First-principles data

Calculations on Ir2KO6 (P-31m) with r2SCAN yield a total magnetic moment per atom of 0.00 μ_B/atom. With r²SCAN+U, we obtain for UCaCsBr6 (P-31c) an energy above the convex hull of 22 meV/atom and a density of 3.74 g/cm3. Calculations on rhombohedral GaGeTe(0001) with an orthorhombic W2C(101) overlayer with r²SCAN+rVV10 yield a shortest interfacial contact distance of 2.72 Å and an interface dipole Δ of -0.181 eV. Calculations on Ag5AcS4 (P-1) with r2SCAN yield a formation energy per atom of -0.68 eV per atom. With r2SCAN, we obtain for Ga4Pt3NiCa2 (P-4m2) a bulk resistivity times mean free path along the axis where the product is largest of 27.6 ×10⁻¹⁶ Ω m² and a spin polarization P of the electric current of 10 %. With r2SCAN, we obtain for the (001) surface plane of AuPd2Ca5 (I4/mcm) (a half layer of Au termination above 2 Ca) a surface energy of 0.58 J m⁻². With r2SCAN, we obtain for ZnPtNiTa (F-43m) an ε2 at 0.5 eV excluding the intraband (Drude) term of 45, an ε2 at 0.75 eV excluding the intraband (Drude) term of 59, an ε2 at 1 eV excluding the intraband (Drude) term of 27, an ε2 at 1.25 eV excluding the intraband (Drude) term of 14, an ε2 at 1.5 eV excluding the intraband (Drude) term of 12 and an ε2 at 2 eV excluding the intraband (Drude) term of 24. With SOGGA11, we obtain for VGeO4 (Pmmn) a maximum site-projected spin moment of 0.973 μB. With r2SCAN, we obtain for WNi4Pd (F-43m) an ε2 at 0.5 eV excluding the intraband (Drude) term of 99, an ε2 at 0.75 eV excluding the intraband (Drude) term of 84, an ε2 at 1 eV excluding the intraband (Drude) term of 78, an ε2 at 1.25 eV excluding the intraband (Drude) term of 60, an ε2 at 1.5 eV excluding the intraband (Drude) term of 47 and an ε2 at 2 eV excluding the intraband (Drude) term of 38. With r2SCAN, we obtain for V6CN3 (R3) a ratio of absorption cross-section to particle volume for a small sphere suspended in water at wavelengths of 400 to 700 nm of 14 μm²/μm³ and a ratio of absorption cross-section to particle volume for a small sphere suspended in water at wavelengths of 700 to 1350 nm of 4.2 μm²/μm³. With r²SCAN with HSE06 band edges, we obtain for interstitial H in TaRuSb (F-43m) (in the growth that favours it most) a defect formation energy with EF halfway between the VBM and CBM of 1.34 eV. With r²SCAN+U, we obtain for Ni3PtO8B2 (C2/m) (at 300 K) a lattice contribution to the thermal conductivity along a within one grain of size 100 nm of 5.0 W/(m·K), a b-axis lattice thermal conductivity of a single 100 nm grain of 20 W/(m·K) and a c-axis κph within one 100 nm crystallite of 10 W/(m·K). Calculations on Zn6CuNi (I4/mmm) with r2SCAN yield an ε2 at 3 eV excluding the intraband (Drude) term of 12 and an ε2 at 5 eV excluding the intraband (Drude) term of 5.9. With PET-OMat-S (machine-learned potential), we obtain for Mg4Pt3AuGa2 (C2) a vt (polycrystal) of 1.853 km/s and a ΘD (elastic) of 235.5 K. Calculations on Mo8P5 (Pm) with r2SCAN yield a superconducting gap Δ of 0.46 meV, a spread in the pairing gap Δ of 73 %, a London length λL of 85 nm, a coherence length in the superconducting state of 83 nm, a phonon-enhanced Sommerfeld coefficient of 27 mJ/(K² mol of formula units) and a spin-summed density of states at the Fermi energy of 0.55 per eV per atom. Calculations on valence-band holes in half-Heusler BiIrHf with HSE06 + SOC yield an absolute Seebeck coefficient S(T = 900 K) at doping level N = 1e+18 cm⁻³ of -28 μV K⁻¹, an absolute Seebeck coefficient S(T = 900 K) at doping level N = 1e+19 cm⁻³ of 23 μV K⁻¹, an absolute Seebeck coefficient S(T = 900 K) at doping level N = 1e+20 cm⁻³ of 198 μV K⁻¹ and an absolute Seebeck coefficient S(T = 900 K) at doping level N = 1e+21 cm⁻³ of 108 μV K⁻¹. Calculations on Pr5Ni19 (R-3m) with r2SCAN yield a bulk resistivity times mean free path along the axis where the product is largest of 27.3 ×10⁻¹⁶ Ω m² and a spin polarization P of the electric current of 8 %. With r²SCAN+rVV10, we obtain for Ba6Ge2NH (P2_1/c) a me* of 0.74 m0. With PBEsol, we obtain for NbAlO4 (Pnc2) (+0.8% uniaxial strain along [100]) a lowest optical phonon frequency at Γ (imaginary shown as negative) of 146.4 cm-1. Calculations on Ir6ZrSc5 (Immm) with r2SCAN (remark: elastically unstable) yield a density of 12.1 g/cm3. Calculations on the (100) surface plane of In5NiCa (P4/mmm) (CaNiIn2 termination above 3 In and, on the other side, 3 In termination above CaNiIn2) with r2SCAN yield an average surface formation energy of 0.74 J m⁻² and a mean direction-averaged surface stress (tensile positive) of 1.2 N/m. Calculations on GaAgO2 (Pna2_1) with r2SCAN yield an O 2p PDOS per atom integrated over occupied states of 5.0 and a barycentre of the filled part of the O 2p band referenced to the valence band edge Ev of -3.06 eV. Calculations on melt-quenched amorphous Si0.64Ba0.36O1.64 with r²SCAN+rVV10 (remark: a learned potential made the glass; this method failed its lab check; its conductivities tend to be low) yield a kAF (T = 600 K) of 0.629 W/(m·K). With r²SCAN+rVV10, we obtain for SrAuSbSe3 (P21/m) a colour parameter L* of 68, a CIELAB a* of -2, a colour coordinate b* of -3 and a metric chroma C*ab of 3.